Calculated properties

1. hexagonal yttrium nitride (P63/mmc): r²SCAN shifted to the HSE06 gap calculated absorption edge offset above Eg 0.30 eV, direct absorption onset at α = 10 μm⁻¹ 3.00 eV, α_dir(589 nm) 3.8 per μm, limiting efficiency of a 0.5-micrometre-thick solar cell based on the direct absorption spectrum 18.7 %
2. chalcopyrite BeSiN2 (I-42d), Al on Be's site, in the growth that favours it most: r²SCAN with HSE06 band edges defect formation energy at mid-gap -0.43 eV
3. monoclinic F5MgSb (C2/c): r²SCAN+rVV10 net magnetic moment μ 0.00 μB/atom
4. NbSTe (Cm), at 1.5 GPa: r2SCAN meta-GGA calculated band-gap energy 0.00 eV
5. Cs2KNiF6 (I4/mmm): r²SCAN+U log-log slope of magnetic moment versus volume 0.13, B 41.1 GPa
6. orthorhombic AsBNb3 (Cmcm): r2SCAN meta-GGA elastic stiffness constant C44 89.3 GPa, elastic stiffness constant C55 123 GPa, elastic stiffness constant C66 136 GPa
7. MgCdPd3Si (R3m), -0.8% uniaxial strain along [1-100]: vdW-DF3-opt2 volume per atom 16.2 A^3/atom
8. WTeO6 (R-3): r2SCAN meta-GGA elastic stiffness constant C15 3.5 GPa
9. orthorhombic BaClO3V (Pnma), electrons as charge carriers: r²SCAN + SOC peak relaxation-time-normalized power factor at 300 K 5.9 ×10¹⁰ W/(m K² s), peak relaxation-time-normalized power factor at 600 K 7.3 ×10¹⁰ W/(m K² s), peak relaxation-time-normalized power factor at 900 K 6.4 ×10¹⁰ W/(m K² s)
10. EuAg15CdIn15Se16S16 (P1): r²SCAN+rVV10 (remark: the magnetic order is undecided) largest atomic magnetic moment 6.75 μ_B, saturation magnetization 0.05 T, magnetic energy difference ΔE = E_other − EFM (lowest-energy other order) 0.0 meV per magnetic atom
11. orthorhombic Co5Fe (Cmmm), with the lattice vectors of Cu5Fe: OFR2 electronic DOS in a window of about ±0.2 eV centered on the Fermi energy 0.852 states/eV per atom, spin polarization near the Fermi level -65.92 %, largest single-site spin moment (m_max) 2.817 μ_B
12. trigonal DyKO8Se2 (P-3): r²SCAN shifted to the HSE06 gap n∞ 1.63, high-frequency dielectric constant 2.67, index of refraction n for 589 nm light 1.65, optical anisotropy Δn in the long-wavelength limit 0.032, birefringence (λ = 589 nm) 0.033, Abbe's number 54
13. monoclinic Ni3Ta: r2SCAN meta-GGA elastic stiffness constant C46 -13.8 GPa
14. monoclinic AuBiPd4 (C2/m): r2SCAN meta-GGA incompressibility 149 GPa
15. orthorhombic CsLiPm2S4 (Cmcm): r²SCAN+rVV10 (remark: 4f levels left out) E_hull 0.0 meV atom⁻¹, mass per unit volume 4.44 g/cm³
16. Ca2ZnMnO5 (Cmc21): r²SCAN+U E_hull 85 meV atom⁻¹, mass per unit volume 4.45 g/cm³
17. orthorhombic BCuSSe (I212121), at a temperature of 600 K: r2SCAN meta-GGA phonon frequency below which 50% of the heat is carried for a grain size of 100 nm 57 cm⁻¹, phonon frequency below which 90% of the heat is carried for a grain size of 100 nm 170 cm⁻¹
18. beta-Li3PO4 (Pmn21), Li vacancy, site 2a at 0 0.16 0: r²SCAN with HSE06 band edges (remark: further charges may be stable) ZPL of the conduction-band-to-defect transition (initial charge state 0) 5.88 eV, Franck–Condon relaxation energy on electron trapping by the 0 charge state 1.44 eV, ⟨ħω⟩ (e⁻ capture, initial q = 0) 89 meV, lower-bound estimate of the Huang–Rhys parameter S for electron trapping in charge state 0 16.3, classical nonradiative multiphonon (NMP) barrier for electron capture in charge state 0 3.41 eV, vertical emission energy for radiative electron capture by the 0 state 4.43 eV
19. tetragonal CeRu2Si2 (I4/mmm): revPBE E_f -0.86 eV/atom
20. monoclinic AsLa3O3 (C2/m): r2SCAN meta-GGA volume per atom 21.1 A^3/atom
21. orthorhombic lutetium oxide (Immm): PBE0 E_f -3.46 eV/atom; vs experiment: Lu2O3 (C-type (bcc), Ia-3): formation enthalpy = -1879 kJ/mol (298.15 K)
22. tetragonal Ag2GeHgS4 (I-42m), point defect Va_Hg, under the most favorable growth conditions for the defect: r²SCAN with HSE06 band edges (remark: further charges may be stable) defect formation energy at mid-gap 1.32 eV
23. Fm-3m YP(100) on P63/mmc InSe(0001): r²SCAN+rVV10 with HSE06 band edges (remark: this method failed a lab check: a barrier's change between two metals on one substrate) electron Schottky barrier -0.277 eV, hole Schottky barrier 1.40 eV
24. Li2ZnGeO4 (Pmn21), at 600 K: r2SCAN meta-GGA phonon frequency below which 50% of the heat is carried for a grain size of 100 nm 88 cm⁻¹, phonon frequency below which 90% of the heat is carried for a grain size of 100 nm 241 cm⁻¹
25. hexagonal LaMg5 (P6/mmm): r2SCAN meta-GGA plasma frequency 3.50 eV, Fermi velocity vF (rms) 4.87 ×10⁵ m/s, product of electrical resistivity ρ and carrier mean free path λ 20.9 ×10⁻¹⁶ Ω m², minimum plasma energy ħω_p 3.10 eV, maximum plasma frequency 4.18 eV, product of resistivity and electron mean free path along the most favourable axis 14.6 ×10⁻¹⁶ Ω m²
26. hexagonal Co2Pt7 (P63/mcm): r2SCAN meta-GGA E_f -0.07 eV/atom
27. BiAl2SbO8 (Cmmm): r²SCAN shifted to the HSE06 gap refractive index n along [100] at λ = 589 nm 2.26, index of refraction along b at a wavelength of 589 nm 2.02, RI at 589 nm (along c) 2.08
28. IrPS (P213), N on S's site: r²SCAN with HSE06 band edges number of unpaired electrons per defect of charge 0 1, number of unpaired electrons per defect of charge -1 0.00
29. monoclinic C2CsO6Pb (C2/c): r2SCAN meta-GGA electric field gradient Vzz at C 2.78 ×10²¹ V/m², asymmetry parameter of the electric field gradient at C 0.20
30. tetragonal CeI4O12 (P42/n): HSE06 hybrid DFT calculated minimum direct band gap 3.13 eV, calculated Eg^SOC 3.00 eV, calculated direct band gap with SOC 3.00 eV
31. tetragonal Ag2Ti (P4/nmm): r2SCAN meta-GGA partial DOS of Ti 3d states at EF per eV and Ti atom 0.81, partial DOS of Ag 4d states at EF per eV and Ag atom 0.046
32. amorphous Sb27As17Ge12Se44: r²SCAN+rVV10 (remark: a learned potential made the glass; this method failed its lab check; its conductivities tend to be low) kAF (T = 300 K) 0.149 W/(m·K), Dth at 300 K 0.111 mm²/s